CuPSe (C2/c) | r2SCANh | total spin moment 0.00 μB per formula unit